First-principles data

1. Ba5Co5O14 (barium cobalt oxide) [C2, monoclinic]: r2SCAN+U (remark: the magnetic order is undecided) largest atomic moment 2.89 μB, magnetisation 0.32 T, lead of parallel spins over the best other order 0.0 meV per magnetic atom
2. ordered Mg0.5Zn0.5Se [I-42d, tetragonal], free carriers (electrons): r2SCAN + SOC Seebeck coefficient at 600 K (doping 1e+18 per cm³) -365 μV/K, Seebeck coefficient at 600 K (doping 1e+19 per cm³) -180 μV/K, Seebeck coefficient at 600 K (doping 1e+20 per cm³) -56 μV/K
3. ordered ZrMoSi0.75Ge0.25 [Pm, monoclinic]: HSE (remark: doubtful: it includes the strain energy of another functional's geometry) formation energy -0.8 eV per atom
4. LaHfF7 (lanthanum hafnium fluoride) [P21, monoclinic]: r²SCAN largest longitudinal e 0.26 C/m², largest longitudinal d 8.4 pC/N, size of hydrostatic d 5.3 pC/N, largest longitudinal g 115 mV m/N, largest thickness coupling k2 1.7 %, largest shear thickness coupling k2 1.0 %